Formula	Symmetry	Functional	Result
rhombohedral InAuAg₂Ca₄	R3̄m	r²SCAN	N_3d(EF) of Ca in states/(eV·Ca atom) 0.37; N_4d(EF) of Ag in states/(eV·Ag atom) 0.029; N_5d(EF) of Au in states/(eV·Au atom) 0.038; N_5s(EF) of In in states/(eV·In atom) 0.021; N_5p(EF) of In in states/(eV·In atom) 0.81
rhombohedral IrCo₃Hf₄	R3̄m	r²SCAN	N_5d(EF) of Hf in states/(eV·Hf atom) 0.50; N_3d(EF) of Co in states/(eV·Co atom) 0.15; N_5d(EF) of Ir in states/(eV·Ir atom) 0.099